Simulation summary

| compound | symmetry | method | remark | result |
|---|---|---|---|---|
| orthorhombic ZnGaAsO | No. 29 | r2SCAN+rVV10 | - | unit cell volume 261.7 Å³; number of atoms in the cell 16 |
| tetragonal lead lanthanum telluride (PbLa$_2$Te$_4$) | No. 122 | HSE06 | - | unit cell volume (Z = 4) 917.8 Å³ |
| monoclinic gold silver bromide (AuAgBr$_5$) | No. 12 | vdW-DF-cx | doubtful: it relaxed to a cell whose proportions differ from the given one's by over 8% | unit cell volume 431.1 Å³; number of atoms in the cell 14 |
| hexagonal SrIn$_5$ intermetallic | No. 191 | LDA | - | unit cell volume (Z = 1) 155.2 Å³ |
| bismuthinite (Bi2S3) | Pnma | PBE+D3(BJ) | - | unit cell volume (20 atoms) 485.5 Å³; volume per atom 24.28 Å³ |
| Sc2AlGaO6 | R3 | PBEsol | - | unit cell volume (hexagonal axes, 30 atoms) 306.0 Å³ |
| SrAg2As2O7 | C2 | r2SCAN | - | unit cell volume 354.5 Å³; number of formula units Z 2 |
| monoclinic CaLaNiCu$_3$ intermetallic | No. 8 | r2SCAN | - | unit cell volume 222.8 Å³; number of atoms in the cell 12 |
| monoclinic strontium neptunium oxide (SrNp$_2$O$_6$) | No. 15 | r2SCAN | - | unit cell volume (36 atoms) 490.3 Å³; volume per atom 13.62 Å³ |
| rhombohedral Sc$_4$RhInGa$_2$ intermetallic | No. 166 | MACE-MPA-0 (machine-learned potential) | - | unit cell volume (hexagonal axes, 24 atoms) 467.0 Å³ |
| LiHfNiAl | F-43m | r2SCAN | - | unit cell volume 224.8 Å³; number of atoms in the cell 16 |
| PbHgSeTe | P2/m | PET-MAD-S 1.6 (machine-learned potential) | - | unit cell volume 238.2 Å³; number of atoms in the cell 8 |